Calculated properties

- Ag2Al2TeSe3 (No. 5): DFT (r2SCAN) unit cell volume 417.1 Å³, number of atoms in the cell 16
- Cu5Si2 (Pmmn): DFT (r2SCAN) unit cell volume 335.4 Å³, number of formula units Z 4
- InAl5N6 (Cm): WC unit cell volume (Z = 2) 272.0 Å³
- Ag2Cu3Al5 (No. 12): DFT (PBEsol) unit cell volume (Z = 2) 299.2 Å³